r²SCAN, against HSE06's band edges run on β-B2O3 [Cmc2_1], O vacancy finished: position of the defect's donor level below E_CBM = 6.97 eV
r²SCAN+rVV10 run on CsHIF [Cm] finished: splitting of the top two valence bands = 0.04 eV
r2SCAN run on TcNi intermetallic [I4_1/amd], (114) surface, NSP calculation finished: work function φ = 4.51 eV
r²SCAN+rVV10 run on C30H34O2 [P-1] finished: energy above the hull (EAH) = 123 meV per atom, cohesive energy E_c = 4.91 eV atom⁻¹, mass per unit volume = 1.27 g/cm^3
r2SCAN run on TiPd intermetallic [P4/mmm] finished: MFA critical temperature T_c = 299 K
r2SCAN run on CuGe2As3 [Imm2] finished: elastic stiffness C44 = 54.1 GPa, elastic stiffness C55 = 52.6 GPa, elastic stiffness C66 = 29.6 GPa
isotropic Eliashberg theory in r²SCAN run on WTi2B2C2 [R-3m] finished: isotropic Eliashberg T_c = 2.4 K
r2SCAN run on La6In2Al intermetallic [P-62m] (remark: metallic, and in good metals electrons carry most of the heat) finished: Pugh's ratio B/G = 2.79, speed of sound (longitudinal) = 3.14 km/s, transverse acoustic velocity = 1.55 km/s, v_m = 1.74 km/s, characteristic Debye temperature Θ = 160 K, κ_ph,min = 0.33 W/mK
r2SCAN run on scandium manganese aluminum germanide (ScMn6Al2Ge4) [P-6m2], ferromagnetic finished: near-Fermi-level density of states (DOS, window half-width ≈ 0.4 eV) = 0.548 states/eV per atom, spin polarisation near the Fermi level = -19.94 %, maximum atom-resolved spin moment = 2.451 μ_B
r2SCAN run on chromium molybdenum oxide (CrMoO4) [Cmm2] finished: energy above the hull (EAH) = 17 meV per atom, cohesive energy E_c = 5.66 eV atom⁻¹, mass per unit volume = 5.65 g/cm^3
r²SCAN+rVV10 run on Pd3P2S8 [P-3m1], neutral P vacancy, phosphorus-rich environment (remark: ends as S on P's site beside a vacancy of S) finished: unrelaxed formation energy E_f = 6.27 eV, change in total magnetic moment = 1 μ_B
r²SCAN and HSE06 run on gadolinium hafnium oxide (Gd2HfO5) [Pnma] finished: position of the strongest infrared absorption band = 229 cm^-1, IR intensity of the most intense mode = 937 km/mol, ΣI_IR = 6676 km/mol, largest ω_LO among the polar modes = 772 cm^-1
r2SCAN run on lutetium titanium tantalum oxide (LuTiTaO6) [Pna2_1] finished: ΔH_f = -3.46 eV atom⁻¹
r2SCAN run on amorphous Si–Al–Ca–B–O (13.7 at.% Si, 10.2 at.% Al, 9 at.% Ca, 6.2 at.% B and 60.9 at.% O) (remark: a learned potential made the glass) finished: static dielectric constant = 6.776
r2SCAN run on strontium palladium indium antimonide (Sr2Pd4In3Sb) [P-4m2] finished: hyperbolic window width = 0.00 eV, average interband contribution to Im(ε) in the 800–2500 nm range = 41
r²SCAN + spin-orbit coupling run on La3Si3Cl2 [C2/m], positive charge carriers (holes) (remark: The undoped crystal's own electrons and holes change the coefficient by 10 μV/K or more up to 10²¹ per cm³ at 300 K, up to 10²¹ at 600 K and up to 10²¹ at 900 K, and the second set's often at heavier doping and lower temperature too. Those values, of which some even have their sign reversed, hang on the overlap, and on giving electrons and holes the same relaxation time. r2SCAN can close a real gap. HSE06 gives these bands no gap) finished: thermopower S with 1e+18 carriers/cm³ at 600 K = -17 uV/K, thermopower S with 1e+19 carriers/cm³ at 600 K = -17 uV/K, thermopower S with 1e+20 carriers/cm³ at 600 K = -18 uV/K, thermopower S with 1e+21 carriers/cm³ at 600 K = -26 uV/K
GLLB-SC run on MgCN2 [R-3m], (0001)-plane biaxial strain: +2% finished: computed bandgap energy = 6.49 eV
r²SCAN+rVV10, from the Fermi surface run on gold lead phosphide (Au2PbP2) [Cmcm] finished: average plasma frequency ω_p = 5.19 eV
PBEsol run on Ni2AgCuIn2 intermetallic [P3m1] finished: softest optical mode frequency at q = 0 (negative if unstable) = 77.91 cm^-1
r²SCAN+rVV10 run on molybdenum telluride (MoTe) [P6_3/m] finished: modulus of rigidity (G) = 11 GPa, elastic modulus (E) = 30 GPa
r²SCAN, from the Fermi surface run on ordered Hf0.5Zr0.5N [P4/mmm] finished: average plasma frequency ω_p = 8.99 eV
r2SCAN run on Mg5IrAg4 [P4/mmm] finished: ΔH_f = -0.25 eV atom⁻¹
HSE06 + spin-orbit coupling run on zinc-blende BP [F-43m] finished: intrinsic thermopower at 900 K with a scattering rate proportional to the density of states = 72 uV/K
r2SCAN run on ordered Sn0.25Ge0.75 [P-4m2] finished: principal component of the electric field gradient at the tin site = -0.78 ×10²¹ V/m², EFG asymmetry (Sn) = 0.00